{"formula": "Ba2BiSbO6", "sg": "C2/m", "xc": "r2SCAN meta-GGA", "F_vib including zero-point energy at 50 K [meV/atom]": 47, "F_vib including zero-point energy at 100 K [meV/atom]": 44, "F_vib including zero-point energy at 200 K [meV/atom]": 28, "F_vib including zero-point energy at 298 K [meV/atom]": 3, "F_vib including zero-point energy at 600 K [meV/atom]": -113, "F_vib including zero-point energy at 1000 K [meV/atom]": -325}
{"formula": "FeCo5Pd", "sg": "R3m", "xc": "EAM (force field)", "volume per atom [Å³/atom]": 12}
{"formula": "monoclinic CaCdSn2Se4", "sg": "P2/m", "case": "Se vacancy defect (Vac_Se), Wyckoff site 2m, x = 0.26, y = 0, z = 0.76", "xc": "r2SCAN+rVV10 with HSE06 band edges", "(+2/+1) defect level above the top of the valence band [eV]": 0.27, "(+2/+1) defect level below the bottom of the conduction band [eV]": 0.00, "(+1/0) defect level above the top of the valence band [eV]": 0.27, "(+1/0) defect level below the bottom of the conduction band [eV]": 0.00}
{"formula": "monoclinic In2Se5", "sg": "Cc", "xc": "r2SCAN+rVV10", "energy above the ground-state hull [meV/atom]": 19, "E_coh per atom [eV/atom]": 3.15, "D_calc [g/cm^3]": 5.35}
{"formula": "triclinic Ni2Ti3V(PO4)6", "sg": "P1", "xc": "r2SCAN+U", "V magnetic moment [μB]": -1.51}
{"formula": "orthorhombic SrB2O4", "sg": "Pbcn", "case": "F atom occupying an O lattice site (F_O), 8d site (0.09, 0.24, 0.59)", "xc": "r2SCAN with HSE06 band edges", "ZPL position for hole capture by a center of charge -1 [eV]": 4.52, "Franck–Condon relaxation energy on hole trapping by the -1 charge state [eV]": 2.61, "⟨ħω⟩ (h⁺ capture, initial q = -1) [meV]": 77, "crossing-point barrier for nonradiative multiphonon hole capture by the center in charge state -1 [eV]": 0.35, "free-to-bound emission peak (radiative hole capture, initial q = -1) [eV]": 1.90, "spectral width of the emission at T = 300 K (h⁺ capture, initial q = -1) [eV]": 1.11}
{"formula": "orthorhombic Pd2Pt2P", "sg": "Ccc2", "xc": "r2SCAN meta-GGA", "σ_abs/V for a small spherical nanoparticle in water at λ = 400–700 nm [μm²/μm³]": 18, "σ_abs/V for a small spherical nanoparticle in water at λ = 700–1350 nm [μm²/μm³]": 4.7}
{"formula": "BaCd(CO3)2", "sg": "R-3", "case": "(10-14) surface", "xc": "r2SCAN meta-GGA", "surface energy σ [J m⁻²]": 0.4}
{"formula": "orthorhombic Rb2BiMoO4(PO4)", "sg": "Ibca", "xc": "r2SCAN meta-GGA", "bulk/shear modulus ratio": 2.59, "longitudinal elastic wave velocity (vl) [km s⁻¹]": 4.07, "sound velocity vT (shear mode) [km s⁻¹]": 2.05, "average speed of sound [km s⁻¹]": 2.30, "T_Debye [K]": 264, "minimum phonon thermal conductivity [W/(m·K)]": 0.67}
{"formula": "monoclinic Ba3Ti2VO9", "sg": "C2/m", "xc": "r2SCAN+U", "elastic constant C11 [GPa]": 303, "elastic constant C12 [GPa]": 83.2, "elastic constant C13 [GPa]": 68.7, "elastic constant C22 [GPa]": 321, "elastic constant C23 [GPa]": 74.0, "elastic constant C33 [GPa]": 325}
{"formula": "orthorhombic In2Te2S", "sg": "Imm2", "xc": "mBJ", "computed mBJ band gap indirectness (E_dir − Eg) [eV]": 0.00}
{"formula": "melt-quenched amorphous germanium-arsenic-antimony-selenium (15 at.% Ge, 5 at.% As, 18 at.% Sb and 62 at.% Se)", "xc": "HSE06 hybrid DFT", "remark": "a learned potential made the glass", "computed band gap excluding tail states [eV]": 2.138}
{"formula": "orthorhombic YFeO3", "observed": "density = 5.667 g/cm³ (perovskite, from unit-cell volume)", "xc": "r2SCAN+U", "shear modulus G [GPa]": 91.0, "elastic modulus [GPa]": 236, "Poisson ratio": 0.30, "D_calc [g/cm^3]": 5.67, "B [GPa]": 193, "elastic anisotropy (universal index)": 0.12}
{"formula": "rhombohedral Sc4Pt2ZnGa", "sg": "R-3m", "xc": "r2SCAN meta-GGA", "zinc electric field gradient (Vzz) [×10²¹ V/m²]": -0.24, "asymmetry parameter of the electric field gradient at Zn": 0.00, "size of the Zn NMR quadrupolar coupling CQ [MHz]": 0.700, "highest NQR transition frequency for Zn [MHz]": 0.210, "gallium electric field gradient (Vzz) [×10²¹ V/m²]": 0.28, "asymmetry parameter of the electric field gradient at Ga": 0.00}
{"formula": "Nb4O5(100) [P4_2/nmc]/GaAs(110) [F-43m] stack", "xc": "r2SCAN+rVV10", "shortest distance across the interface [angstrom]": 1.91, "interface dipole potential step ΔV [eV]": -0.90}
{"formula": "orthorhombic SrZr2O5", "sg": "Pnma", "xc": "HSE06 with spin-orbit coupling where it matters, at 300 K", "conduction-band DOS effective mass from HSE06 [m0]": 0.91}
{"formula": "TiVP", "sg": "Pnma", "xc": "GGA-PBEsol", "ρph(300 K) along the most conductive axis [micro-ohm cm]": 29.32, "ratio of the resistivity along the least conductive direction to that along the most conductive": 1.38, "electron-phonon resistivity at 77 K in the Ziman approximation [micro-ohm cm]": 2.22, "phonon-limited (1/ρ)(dρ/dT) at T = 300 K [% per K]": 0.422, "τ_Drude(300 K) [fs]": 17.5, "DFT-PBEsol intraband plasma frequency [eV]": 2.90}
{"formula": "melt-quenched amorphous germanium-tellurium-selenium (44 at.% Ge, 28 at.% Te and 28 at.% Se)", "xc": "r2SCAN+rVV10", "remark": "a learned potential made the glass", "material density [g/cm^3]": 5.12}
{"formula": "melt-quenched amorphous Ge24.7Ga6.1Ta3O66.2", "xc": "r2SCAN+rVV10", "remark": "a learned potential made the glass", "material density [g/cm^3]": 4.221, "Young's modulus E [GPa]": 49.369, "mean cationic coordination number ⟨CN⟩": 4.227, "mean bond length ⟨d⟩ [angstrom]": 1.793, "ΔE_form [eV/atom]": -1.862}
{"formula": "orthorhombic SrCaMgSbAs", "sg": "Cmc2_1", "xc": "r2SCAN+rVV10 shifted to the HSE06 gap", "computed energy difference ΔE (absorption onset minus band gap) [eV]": 0.14, "optical absorption edge at 10 μm⁻¹ (direct transitions only) [eV]": 2.47, "linear absorption coefficient (direct transitions, 589 nm) [per μm]": 6.2, "ideal PCE at 0.5 μm absorber thickness (direct transitions only) [%]": 25.3}
{"formula": "Ba3Ta2TiO9", "sg": "P-3m1", "xc": "r2SCAN meta-GGA", "density of electronic states g(E) within roughly 0.4 eV on either side of the Fermi level [states/eV per atom]": 0.252}
{"formula": "NaCuH3", "sg": "P-1", "xc": "r2SCAN shifted to the HSE06 gap", "refractive index for 589 nm light polarised at an angle of 39° to the b-axis": 1.86, "index of refraction at 589 nm for light polarized 47° from the c-axis": 1.92, "principal refractive index at 589 nm (7° from a)": 2.45}
{"formula": "tetragonal NaCr4N4 (120) surface", "sg": "I4/m", "xc": "r2SCAN meta-GGA", "surface energy σ [J m⁻²]": 1.2}
{"formula": "beta-FeSO4", "observed": "FeSO4 (CrVO4 type, Cmcm): ordered moment = 4.1 μB (for Fe)", "xc": "r2SCAN+U", "maximum sphere-projected spin moment [μB]": 3.44, "splitting between spin-up and spin-down bands averaged over the top 1 eV of filled states [eV]": 0.002, "average spin splitting in the lowest 1 eV of unoccupied states [eV]": 0.003}
{"formula": "ZrSiO4", "sg": "I41/amd", "xc": "r2SCAN meta-GGA", "κL along the highest-κ direction at 300 K (r2SCAN, BTE) [W/(m·K)]": 24.16, "ratio of lattice thermal conductivity to coefficient of linear thermal expansion at 300 K (r2SCAN) [MW/m]": 7.54}
{"formula": "monoclinic Hf2ZrSnS8", "sg": "C2/m", "case": "nanosheet, 1-layer slab", "xc": "r2SCAN+D3(BJ)-ATM+SOC", "cleavage energy [J m⁻²]": 0.2}
{"formula": "Ca4Al3GaO10", "sg": "C2/m", "xc": "GGA-PBEsol", "effective mass of electrons [m0]": 0.39}
{"formula": "La6RuIrAu2", "sg": "P21/c", "xc": "r2SCAN meta-GGA", "La 5d projected DOS at the Fermi level (states/eV per La atom)": 0.92, "La 4f projected DOS at the Fermi level (states/eV per La atom)": 0.091, "Ru 4d projected DOS at the Fermi level (states/eV per Ru atom)": 0.21, "Ir 5d projected DOS at the Fermi level (states/eV per Ir atom)": 0.14, "Au 5d projected DOS at the Fermi level (states/eV per Au atom)": 0.044}
{"formula": "Tl2TiSb2Se6", "sg": "C2/m", "xc": "r2SCAN+rVV10", "effective mass of electrons [m0]": 3.10}
{"formula": "Hf6FeSn2", "sg": "P-62m", "xc": "r2SCAN meta-GGA", "Hf 5d orbital occupancy per atom": 3.1, "occupied Hf 5d band center relative to the Fermi level [eV]": -1.76, "Fe 3d orbital occupancy per atom": 6.8, "occupied Fe 3d band center relative to the Fermi level [eV]": -2.03, "Sn 5s orbital occupancy per atom": 1.3, "occupied Sn 5s band center relative to the Fermi level [eV]": -8.12}
{"formula": "rhombohedral Ga13C2", "sg": "R-3m", "xc": "TASK", "computed band gap [eV]": 0.0}
{"formula": "rhombohedral LuPt2Cu3", "sg": "R3m", "xc": "r2SCAN meta-GGA", "ρλ product along the least favorable axis [×10⁻¹⁶ Ω m²]": 18.1}